We ran HSEsol on monoclinic Br32Cd7HgIn16 (C2/m) and found that its magnetization M is 0.0 μ_B/atom. When rhombohedral SeTeZn2 (R3m) is calculated with DFT-r2SCAN, the magnetization M is 0.0 μ_B/atom.